Task: estimate the r2SCAN meta-GGA result for Y4MgAgZn2 (space group R-3m).
Answer: free-carrier plasma energy without interband screening 2.97 eV, lowest unscreened intraband plasma energy over electric-field directions 2.92 eV, lowest plasmon frequency 11.93 eV, solar absorptance of an opaque sample 46 %, T$_{vis}$ of a 10 nm film 29 % and spectral width of the hyperbolic regime 0.00 eV